DFT results

* AlIn4PSb4 (R3m): PBEsol unit cell volume (hexagonal axes, 30 atoms) 947.0 Å³
* Cd2ZnPd3Y3 (Amm2): r²SCAN unit cell volume 377.0 Å³, number of atoms in the cell 18, volume per atom 20.95 Å³
* AgCu3 (Cmmm): r²SCAN unit cell volume 207.2 Å³, number of formula units Z 4, volume per atom 12.95 Å³
* InCuPd4 (F-43m): r²SCAN unit cell volume 394.0 Å³, number of formula units Z 4
* Fe2P-type Pt2Ge: r2SCAN+SOC unit cell volume (9 atoms) 139.2 Å³
* SrRa3S4 (Cmmm): r2SCAN+rVV10 unit cell volume 537.4 Å³, number of formula units Z 2, volume per atom 33.59 Å³
* ZrPbO3 (I4/m): MACE-MPA-0 (machine-learned potential) unit cell volume 727.6 Å³, number of formula units Z 8
* MgCN2 (C2/m): r²SCAN unit cell volume (40 atoms) 424.4 Å³